monoclinic CuNbO3 (C2/m, monoclinic), (110) surface plane / r2SCAN / non-dissociative H2 adsorption energy with the r2SCAN functional: -0.07 eV
tetragonal VCoSn4 (P4/nbm, tetragonal), (001) surface plane / r2SCAN / non-dissociative H2 adsorption energy with the r2SCAN functional: -0.78 eV